Calculated properties

Crystal; Symmetry; Method; Result
Li2NbO6Sb; R-3; r²SCAN+D3(BJ)-ATM; "cell volume (hexagonal axes) 311.9 Å³; number of formula units Z 3; volume per atom 10.40 Å³"
CsF6MnRb; F-43m; PBEsol; "conventional cell volume (Z = 4) 656.4 Å³; volume per atom 18.23 Å³"
Ba2LiMgAu4Zn4; C2/m; HISS; "volume of the unit cell (24 atoms) 545.4 Å³; volume per atom 22.72 Å³"
Cs4KP2Rb; P-6m2; PBEsol; "volume of the unit cell 327.2 Å³; number of formula units Z 1"
CSiTiW; R3m; MACE-MPA-0 (machine-learned potential); "cell volume V (hexagonal axes, Z = 3) 154.4 Å³; volume per atom 12.87 Å³"
WSSe; P-3m1; LDA; volume of the conventional unit cell (Z = 2) 110.5 Å³
AlBN3Y; P3m1; MACE-MPA-0 (machine-learned potential); cell volume V (12 atoms) 140.6 Å³
Hf2S6Ti; P-3m1; rev-vdW-DF2; volume of the unit cell (9 atoms) 185.5 Å³
AlB2-type NbB2; P6/mmm; r²SCAN; "unit cell volume (3 atoms) 27.68 Å³; volume per atom 9.226 Å³"
FeH6MgSr; F-43m; PBE; "unit cell volume 340.8 Å³; number of formula units Z 4"
lead(II) fluoride; P41212; LDA; cell volume (Z = 4) 195.2 Å³
ReSTe; F-43m; SevenNet-l3i5+D3(BJ) (machine-learned potential); "unit-cell volume (48 atoms) 1000 Å³; volume per atom 20.84 Å³"
AgAl; P4/nmm; PET-OMAD-S (machine-learned potential); "volume of the unit cell (4 atoms) 64.80 Å³; volume per atom 16.20 Å³"
BiMg2N4Ta; I-4m2; PBE; unit-cell volume (Z = 2) 202.1 Å³
Ca2HfO6Sn; C2/m; SevenNet-0+D3(BJ) (machine-learned potential); "unit cell volume (Z = 2) 255.4 Å³; volume per atom 12.77 Å³"
NiPd2Si6; P-3m1; r²SCAN; "unit cell volume 135.0 Å³; number of formula units Z 1"
ZnInGa2As3Te; Cmc21; r²SCAN+rVV10; "unit-cell volume 807.7 Å³; number of formula units Z 4"
Ca2LiN3Si; P21/c; r²SCAN; "unit cell volume 352.8 Å³; number of formula units Z 4; volume per atom 12.60 Å³"
Ba2O6TiZr; P4mm; PBEsol; "cell volume 137.0 Å³; number of atoms in the cell 10"
RhMn; Pm-3m; TM; "volume of the conventional unit cell 27.03 Å³; number of atoms in the cell 2; volume per atom 13.51 Å³"
AuBaScSe3; P21/m; r²SCAN+rVV10; "volume of the conventional unit cell 303.6 Å³; number of atoms in the cell 12"
Ge2Ru3SiZr3; P-62m; PBEsol; unit-cell volume (9 atoms) 143.4 Å³
NaCuSe; P4/nmm; optB86b-vdW; unit cell volume (Z = 2) 112.7 Å³
Al3Ga2PSb4; R3m; r²SCAN; "volume of the unit cell (hexagonal axes) 819.1 Å³; number of formula units Z 3"
NbSiTi; P-62m; HSE06; "unit cell volume 140.9 Å³; number of formula units Z 3"
FK3Mn2P2; Imm2; r²SCAN; unit cell volume (Z = 2) 364.8 Å³
MgGaB2C2; Pmm2; revTPSS; "unit cell volume 64.00 Å³; number of formula units Z 1; volume per atom 10.67 Å³"
Be2F6Mg; P-31m; r²SCAN; unit cell volume (9 atoms) 76.14 Å³
C15H21NO3; P21; r²SCAN+rVV10; "unit-cell volume 639.2 Å³; number of formula units Z 2"
Mn3NaO6; P21/m; r²SCAN+U; "volume of the unit cell (Z = 2) 233.4 Å³; volume per atom 11.67 Å³"
K2Sc2Se6Zr; C2/m; r²SCAN+rVV10; "unit cell volume 605.4 Å³; number of formula units Z 2"
Ti2Cr2GaC3; P63/mmc; PBEsol; volume of the unit cell (Z = 2) 166.4 Å³